DFT results

| Compound | Space group | Case | Functional | Remark | Result |
|---|---|---|---|---|---|
| LaNiZn11 | C2/m | - | r²SCAN | - | Vzz at the La nucleus 7.00 ×10²¹ V/m²; asymmetry parameter of the electric field gradient at La 0.74; abs(CQ) for La 34.9 MHz; maximum lanthanum nuclear quadrupole resonance (NQR) frequency 7.04 MHz; Vzz at the Ni nucleus -1.32 ×10²¹ V/m²; asymmetry parameter of the electric field gradient at Ni 0.93 |
| Nb3CN2 | No. 38 | - | GGA-PBEsol | - | volume 11.5 Å³/atom |
| Be5Te3Se2 | No. 119 | conduction-band electrons | r²SCAN+SOC | - | Seebeck coefficient α for a doping density of 1e+18/cm³ at 900 K -608 μV/K; Seebeck coefficient α for a doping density of 1e+19/cm³ at 900 K -410 μV/K; Seebeck coefficient α for a doping density of 1e+20/cm³ at 900 K -223 μV/K; Seebeck coefficient α for a doping density of 1e+21/cm³ at 900 K -84 μV/K |
| NaCoBr3 | No. 40 | - | r²SCAN+U+rVV10 | - | electron mass parallel to the c-axis 6.5 m_e; effective electron mass in the a direction 48 m_e |
| BaAuInGa2 | No. 44 | - | r²SCAN-L | doubtful: it includes the strain energy of another functional's geometry | E_f -0.54 eV atom⁻¹ |
| ScMgHf2N | No. 123 | - | r²SCAN | - | ρλ product along the least favorable axis 15.4 ×10⁻¹⁶ Ω m² |
| LuCuO2 | No. 166 | - | BLYP | - | lowest Γ-point phonon frequency excluding acoustic modes (imaginary reported as negative) 101.9 cm-1 |
| C14H12Br2N2Pb(20-1) surface | No. 15 | terminated by Br (out of HBr) over H, H, H (out of HBr), PbC14N2H6, HBr, H, H, H, H, HBr and PbC14N2H6, from the bulk band edges | HSE06 | - | conduction band minimum below the vacuum level 3.59 eV |
| W2Ni3Si | No. 194 | - | r²SCAN | - | net magnetization 0.26 μB/atom |
| WRu2Ir | No. 38 | - | r²SCAN | - | DOS(EF) (with SOC) 0.63 per eV per atom; cohesive energy including spin-orbit coupling 6.77 eV atom⁻¹ |
| KMnCl3 (potassium manganese chloride) | No. 127 | - | r²SCAN+U | - | average spin moment ms per Mn site including the moments it induces 5 Bohr magnetons |
| YPTeSe3 | No. 2 | - | r²SCAN+rVV10 | - | conduction-band effective mass 18° off the bc-plane normal 0.63 m_e; electron m* at 11° relative to [011] 0.91 m_e; electron m* at 17° relative to [1−11] 1.3 m_e |